Crystal, Space group, System, Method, Result, experimental value
Ru6ZnSi, "P4/mmm, No. 123", fixed Fe6ZnSi cell, PBEsol+DMFT, electronic heat capacity coefficient γ 25.992 mJ/(mol K²), -
ordered MnCoIrGa0.5Al0.5, "P-4m2, No. 115", -, r²SCAN, energy above hull 11 meV/atom; cohesive energy 5.07 eV/atom; states at Fermi level 0.29 per eV per atom; unenhanced Sommerfeld coefficient 2.76 mJ/(mol K²); density 11.26 g/cm³; formation energy with spin-orbit coupling -0.492 eV/atom, -
RhSb2, "Pnnm, No. 58", -, r²SCAN, energy above hull 20 meV/atom; cohesive energy 3.99 eV/atom; states at Fermi level 0.23 per eV per atom; unenhanced Sommerfeld coefficient 1.62 mJ/(mol K²); density 8.62 g/cm³; formation energy with spin-orbit coupling -0.481 eV/atom, RhSb2 (P21/c): density 8.89 g/cm³ (X-ray)
LaTa2Ge2, "I4/mmm, No. 139", -, r²SCAN, energy above hull 21 meV/atom; cohesive energy 6.12 eV/atom; states at Fermi level 0.32 per eV per atom; unenhanced Sommerfeld coefficient 3.80 mJ/(mol K²); density 10.36 g/cm³; formation energy with spin-orbit coupling -0.597 eV/atom, -